Computed values

GdKTe2 (space group #166), +1.5% [1-100] uniaxial strain by hybrid DFT (HSE06) -> calculated band gap 1.7 eV
amorphous HfSiO4, N on O's site, mean over sites by DFT (r2SCAN) (remark: the same calculation in HSE06 failed its lab check; a learned potential made the glass) -> transition level above valence band (+1/0) 0.77 eV, transition level above valence band (0/-1) 1.52 eV, transition level above valence band (+1/-1) 1.14 eV
BiCoMgO5 (space group #14) by r2SCAN+U -> electron mass (at 4° from [101]) 0.68 m_e, electron mass (along b) 0.72 m_e, electron mass (at 21° from a) 0.94 m_e
F3Y (space group #176), Cu interstitial by r2SCAN with HSE06 band edges (remark: further charges may be stable) -> transition level above valence band (0/-1) 8.53 eV, transition level below conduction band (0/-1) 1.90 eV
SSc3Se2 (space group #71), +1% [001] uniaxial strain by DFT (PBEsol) -> lowest optical phonon at the zone centre (negative if imaginary) 83.47 cm⁻¹
Ce2HfLiS5 (space group #36) by DFT (r2SCAN) -> states at Fermi level with spin-orbit coupling 0.44 per eV per atom
Ga6InSb7 (space group #160) by revPBE0+SOC -> calculated band gap 0.8 eV
interface between amorphous Si0.8Sc0.2O1.63N0.18 and ML WS2 by r2SCAN with hybrid band edges (remark: a learned potential made the glass; this method failed its lab check) -> electron barrier 2.322 eV, hole barrier 3.002 eV
Ba6IrSr3 (space group #63) by DFT (r2SCAN) -> nearest neighbours (Ba–Ir) 2.98 Å, nearest neighbours (Sr–Ir) 2.99 Å, nearest neighbours (Ba–Sr) 4.22 Å
Li3VF6 (space group C2/c) by hybrid DFT (HSE06) -> calculated band gap 3.6 eV
AuBa2Sb (space group #225), electrons by HSE06 + SOC -> Seebeck coefficient at 300 K (doping 1e+18 per cm³) -479 μV/K, Seebeck coefficient at 300 K (doping 1e+19 per cm³) -284 μV/K, Seebeck coefficient at 300 K (doping 1e+20 per cm³) -115 μV/K, Seebeck coefficient at 300 K (doping 1e+21 per cm³) -35 μV/K
CGe2La2Os2 (space group #12) by DFT (r2SCAN) -> mean Bader basin volume (La) 21.6 Å³, mean Bader basin volume (Os) 21.4 Å³, mean Bader basin volume (Ge) 20.2 Å³, mean Bader basin volume (C) 12.0 Å³
BaLa3O12Ti4 (space group #1) by r2SCAN+U -> elastic constant (C24) 8.3 GPa, elastic constant (C25) -0.2 GPa, elastic constant (C26) -5.6 GPa, elastic constant (C34) 1.5 GPa, elastic constant (C35) -12.4 GPa, elastic constant (C36) 3.0 GPa
Y7RhS5 (space group Cmcm) by DFT (r2SCAN) -> formation energy -1.9 eV per atom
InPt5 (space group #189), Ag-on-Pt substitution (next to 2 In and 10 Pt), substitution level 1/30 by DFT (r2SCAN) -> substitution energy 0.2 eV
Sr3Te4O11 (space group P-1) by DFT (r2SCAN) -> formation energy -2.0 eV per atom
Ge2SSe (space group #11) by r2SCAN+rVV10 shifted to the HSE06 gap -> calculated onset above band gap 0.19 eV, onset of direct absorption at 10 per μm 2.33 eV, direct absorption at 589 nm 5.2 per μm, efficiency of an ideal solar cell 0.5 μm thick by direct absorption 24.9 %
inverse spinel CoFe2O4 (space group #74) by PBE0 -> calculated least direct gap 2.95 eV
MnSeO4·H2O (space group #15) by r2SCAN+U -> highest phonon frequency 3406 cm-1, highest longitudinal phonon frequency at gamma 3406 cm-1, mean phonon frequency 674 cm-1, Debye temperature of the mean phonon frequency 1292 K, widest phonon gap 1682 cm-1, zero point energy 125.3 meV/atom
monoclinic Bi3FeMo2O12 by hybrid DFT (HSE06) -> formation energy -1.6 eV per atom
Y3MgRh8 (space group R3m) by DFT (r2SCAN) -> colour CIELAB (L*) 85, colour CIELAB (a*) 1, colour CIELAB (b*) 5, colour CIELAB (C*) 5
GeSc2Se4 (space group #166) by DFT (r2SCAN) -> formation energy -1.4 eV per atom
BaMnFeP2 (space group I-4m2) by PBEsol+DMFT (remark: doubtful: the result may owe much to the strain of another method's geometry) -> largest lasting moment of a d shell in the paramagnet 2.462 μB, largest instantaneous moment of a d shell 2.974 μB
La3Ni6Sb5 (space group #59) by DFT (r2SCAN) -> states at Fermi level with spin-orbit coupling 0.64 per eV per atom